Computed values

Task: estimate the DFT (r2SCAN) result for HgRb2GeO4 in I-4, No. 82.
Answer: volume of the unit cell 288.6 Å³ and number of formula units Z 2

Q: What does DFT (r2SCAN) give for RbSbSeO$_{6}$ in P312?
A: The volume of the unit cell (Z = 1) is 142.1 Å³.

Q: What does N12 give for LuCuO$_{2}$ in R-3m?
A: The volume of the unit cell (hexagonal axes, Z = 3) is 173.3 Å³.

Task: estimate the DFT (r2SCAN) result for Ba2CaF6 in Immm.
Answer: volume of the unit cell (18 atoms) 315.9 Å³

Task: estimate the DFT (PBE) result for L21 VFe$_{2}$Al.
Answer: volume of the unit cell 187.0 Å³ and number of atoms in the cell 16

Q: What does DFT (r2SCAN) give for Sr2CrRuO6 in C2/m?
A: The volume of the unit cell (Z = 2) is 234.2 Å³.

Q: What does SevenNet-0 (machine-learned potential) give for Co4PtCu in Pmm2?
A: The volume of the unit cell (6 atoms) is 70.98 Å³.

Q: What does r2SCAN+D3(BJ) give for C$_{8}$H$_{26}$B$_{2}$N$_{4}$ in P-1?
A: The volume of the unit cell (Z = 1) is 294.0 Å³.

Q: What does DFT (LDA) give for hexagonal close-packed Ru?
A: The volume of the unit cell (2 atoms) is 26.17 Å³.

Task: estimate the DFT (PBEsol) result for In$_{3}$NPAs in P3m1.
Answer: volume of the unit cell (Z = 1) 135.9 Å³

Task: estimate the DFT (PBEsol) result for V$_{6}$TaMo in P4/mmm.
Answer: volume of the unit cell 110.7 Å³, number of formula units Z 1 and volume per atom 13.84 Å³

Q: What does EAM (force field) give for MgNi$_{2}$Pd$_{2}$Ag$_{4}$ in Immm?
A: The volume of the unit cell (18 atoms) is 286.2 Å³.

Q: What does DFT (r2SCAN) give for TaWO4 in I-4m2?
A: The volume of the unit cell (Z = 2) is 134.9 Å³ and the volume per atom is 11.25 Å³.

Task: estimate the r2SCAN+rVV10 result for CaAl(HAsO$_{4}$)(AsO$_{4}$)·2H$_{2}$O in P2$_{1}$.
Answer: volume of the unit cell (38 atoms) 437.8 Å³

Task: estimate the r2SCAN+D3(BJ) result for C$_{6}$N$_{4}$ in P-43m.
Answer: volume of the unit cell (Z = 2) 128.5 Å³ and volume per atom 6.424 Å³

Q: What does MACE-MPA-0 (machine-learned potential) give for ordered ZnSn$_{0.5}$Ge$_{0.5}$O$_{3}$ in R3?
A: The volume of the unit cell (hexagonal axes, 30 atoms) is 333.9 Å³ and the volume per atom is 11.13 Å³.

Q: What does DFT (r2SCAN) give for PmSc(BO$_{3}$)$_{2}$ in R-3?
A: The volume of the unit cell (hexagonal axes) is 342.3 Å³ and the number of atoms in the cell is 30.

Q: What does PBE+U give for Ruddlesden–Popper Gd$_{2}$Ti$_{2}$O$_{5}$S$_{2}$?
A: The volume of the unit cell (Z = 2) is 338.8 Å³.

Task: estimate the r2SCAN+D3(BJ)+SOC result for InGaS$_{3}$ in Cmc2$_{1}$.
Answer: volume of the unit cell 445.1 Å³, number of formula units Z 4 and volume per atom 22.26 Å³

Q: What does DFT (PBEsol) give for YAlO$_{3}$ in Imma?
A: The volume of the unit cell is 201.8 Å³ and the number of atoms in the cell is 20.

Task: estimate the SCAN+rVV10 result for La$_{2}$AlInO$_{6}$ in R-3.
Answer: volume of the unit cell (hexagonal axes) 369.9 Å³, number of formula units Z 3 and volume per atom 12.33 Å³

Q: What does DFT (PBEsol) give for La$_{2}$Y$_{3}$LiS$_{8}$ in P1?
A: The volume of the unit cell is 290.9 Å³ and the number of formula units Z is 1.

Q: What does DFT (r2SCAN) give for Pd$_{6}$ZnAl$_{3}$ in P2$_{1}$/m?
A: The volume of the unit cell is 285.8 Å³ and the number of atoms in the cell is 20.

Q: What does PET-OMat-S (machine-learned potential) give for B$_{5}$Sb$_{3}$As$_{2}$ in Imm2?
A: The volume of the unit cell is 331.2 Å³ and the number of formula units Z is 2.